DFT results

Crystal  Symmetry  Functional  Remark  Result
Ga₂SeTe₂  Imm2, orthorhombic  PET-MAD-S 1.6 (machine-learned potential)  -  volume of the unit cell (Z = 2) 299.8 Å³
Bi₂RuFeO₆  Pmm2, orthorhombic  GGA-PBE  doubtful  volume of the unit cell (Z = 1) 139.6 Å³
ScFe₂SiC  Cmcm, orthorhombic  r²SCAN  -  volume of the unit cell (20 atoms) 248.2 Å³
ordered Cd₀.₅Zn₀.₅S  P3m1, trigonal  rSCAN  -  volume of the unit cell 88.95 Å³; number of atoms in the cell 4